Simulation summary

GaNa3K6Sb4 (No. 194), Ga-on-Na antisite defect, Δμ at the growth limit of lowest defect ΔHf; r2SCAN+rVV10 with HSE06 band edges (remark: further charges may be stable); defect formation energy at the valence band maximum (q = +2) -0.27 eV; defect formation energy at the valence band maximum (q = +1) 0.28 eV; defect formation energy at the valence band maximum (q = 0) 0.91 eV
ordered GaAs0.875P0.125 (No. 216), P-site C, Δμ at the growth limit of lowest defect ΔHf; r2SCAN with HSE06 band edges; defect formation energy at the valence band maximum (q = 0) 2.21 eV; defect formation energy at the valence band maximum (q = -1) 2.24 eV
K3Zn2F7 (I4/mmm), interstitial K, in the growth that favours it most; r2SCAN with HSE06 band edges; defect formation energy at the valence band maximum (q = 0) 4.49 eV
zinc-blende Ge0.5Si0.5, Ge-site Pt, Δμ at the growth limit of lowest defect ΔHf; r2SCAN with HSE06 band edges; defect formation energy at the valence band maximum (q = +2) 1.60 eV; defect formation energy at the valence band maximum (q = +1) 1.21 eV; defect formation energy at the valence band maximum (q = 0) 1.29 eV; defect formation energy at the valence band maximum (q = -1) 2.04 eV; defect formation energy at the valence band maximum (q = -2) 3.11 eV
beta-silicon nitride, Si-site Ir, Δμ at the growth limit of lowest defect ΔHf; r2SCAN with HSE06 band edges; defect formation energy at the valence band maximum (q = +2) 4.61 eV; defect formation energy at the valence band maximum (q = +1) 4.71 eV; defect formation energy at the valence band maximum (q = 0) 6.50 eV; defect formation energy at the valence band maximum (q = -1) 9.41 eV; defect formation energy at the valence band maximum (q = -2) 13.46 eV; defect formation energy at the valence band maximum (q = -3) 17.81 eV
BeCd2O3 (No. 36), O-site F, 8b site (0.14, 0.19, 0.55), under growth conditions most favorable to the defect; r2SCAN with HSE06 band edges (remark: further charges may be stable); defect formation energy at the valence band maximum (q = +1) -2.02 eV; defect formation energy at the valence band maximum (q = 0) 0.09 eV
chalcopyrite cadmium silicon arsenide (No. 122), As-on-Cd antisite defect, Δμ at the growth limit of lowest defect ΔHf; r2SCAN with HSE06 band edges; defect formation energy at the valence band maximum (q = +1) 0.89 eV; defect formation energy at the valence band maximum (q = 0) 1.76 eV; defect formation energy at the valence band maximum (q = -1) 2.94 eV; defect formation energy at the valence band maximum (q = -2) 4.70 eV; defect formation energy at the valence band maximum (q = -3) 6.41 eV
perovskite yttrium scandate, Sc-site Mn, Δμ at the growth limit of lowest defect ΔHf; r2SCAN with HSE06 band edges (remark: further charges may be stable); defect formation energy at the valence band maximum (q = +1) -2.61 eV; defect formation energy at the valence band maximum (q = -1) 3.64 eV; defect formation energy at the valence band maximum (q = -2) 10.19 eV
sinoite (disilicon dinitride oxide), N-on-O antisite defect, Δμ at the growth limit of lowest defect ΔHf; r2SCAN with HSE06 band edges; defect formation energy at the valence band maximum (q = 0) 2.44 eV; defect formation energy at the valence band maximum (q = -1) 4.66 eV
normal spinel magnesium indium sulfide, In-site Sn, Δμ at the growth limit of lowest defect ΔHf; r2SCAN with HSE06 band edges; defect formation energy at the valence band maximum (q = +1) -1.52 eV; defect formation energy at the valence band maximum (q = -1) 2.88 eV
Hg2P2Se6 (No. 15), missing Se atom, Wyckoff site 8f, x = 0.21, y = 0.11, z = 0.16, optimal growth conditions for forming this defect; r2SCAN+rVV10 with HSE06 band edges; defect formation energy at the valence band maximum (q = 0) 0.36 eV; defect formation energy at the valence band maximum (q = -1) 2.22 eV; defect formation energy at the valence band maximum (q = -2) 3.85 eV
2H-WS2 (P63/mmc), interstitial H, in the growth that favours it most; r2SCAN+rVV10 with HSE06 band edges; defect formation energy at the valence band maximum (q = +1) 1.57 eV; defect formation energy at the valence band maximum (q = 0) 2.55 eV; defect formation energy at the valence band maximum (q = -1) 3.72 eV